Computed values

## Ca2SnGe (Amm2)
r2SCAN results
bare conduction-electron plasma energy E_p: 2.87 eV
minimum unscreened plasma energy over polarizations: 2.21 eV
lowest plasmon frequency: 12.62 eV
solar energy absorption of an opaque layer: 60 %
light transmittance τ_v of a 10 nm layer: 24 %
hyperbolic bandwidth: 0.03 eV

## Mg3Ga2Sb2TeSe2 (Imm2)
HSE06 results
calculated bandgap: 1.68 eV

## Cs3RbZn2Cl8 (P-3m1)
r²SCAN+rVV10 results
energy above the hull (EAH): 55 meV atom⁻¹
atomisation energy per atom: 3.19 eV/atom
density ρ: 3.16 g/cm3

## Na2NiSi4O10 (P-1)
r²SCAN+U results
single-crystal elastic constant C45: -5.8 GPa
single-crystal elastic constant C46: -0.8 GPa
single-crystal elastic constant C56: -2.3 GPa

## C6H4Cl2N2NiS (Pmma)
r²SCAN+rVV10 results
CB effective mass m_n* within the layers: 2.7 mₑ
density of states effective mass for electrons: 5.6 mₑ
conduction-band effective DOS at 300 K: 3.3e+20 cm^-3
energy of the next same-spin conduction band above the lowest conduction band: 0.00 eV
effective mass of a hole (m*_h): 2.2 mₑ
in-plane hole effective mass: 1.5 mₑ

## NpO2F2 (R-3m)
rVV10+SOC results
largest atomic spin magnetic moment: 0.846 μ_B
largest magnitude of the atomic orbital moment μ_L: 0.560 μ_B

## RbNa5P2 (Immm)
r²SCAN+rVV10 results
electric field gradient V_zz at Rb: 7.36 ×10²¹ V/m²
(V_xx − V_yy)/V_zz at the Rb site: 0.07
unsigned quadrupole coupling constant (QCC) of Rb: 23.7 MHz
highest-frequency Rb NQR line: 11.9 MHz
electric field gradient V_zz at P: 2.42 ×10²¹ V/m²
(V_xx − V_yy)/V_zz at the P site: 0.50

## Rb3Fe(PO4)2 (C2/m)
r²SCAN+U results
site-averaged Fe spin moment (incl. induced contributions): 5 μ_B

## Rb3IrO4 (I4/mmm)
r2SCAN results
electric field gradient V_zz at O: -2.48 ×10²¹ V/m²
unsigned quadrupole coupling constant (QCC) of O: 1.54 MHz
highest-frequency O NQR line: 0.460 MHz

## Ruddlesden-Popper Sr3Fe2O6
r²SCAN+U results
average QTAIM atomic volume of Sr: 16.2 Å3
average QTAIM atomic volume of Fe: 8.9 Å3
average QTAIM atomic volume of O: 14.3 Å3

## C5H10N3O4P (P-1)
HSE06 results
calculated bandgap: 4.24 eV

## SrCu4Sn (F-43m)
r2SCAN results
energy above the hull (EAH): 172 meV atom⁻¹
atomisation energy per atom: 3.53 eV/atom
density ρ: 7.69 g/cm3
heat of formation with spin-orbit effects included: -0.092 eV/atom